DFT results

## Ba$_2$CoHgO$_4$ [P2/m, no. 10]
DFT-PBEsol results
average distance from the Co site to its 2 nearest neighbors: 1.716 Å